Calculated properties

PbSrS2 (I4_1/amd) by r²SCAN+rVV10 → conventional cell volume 428.0 Å³, number of atoms in the cell 16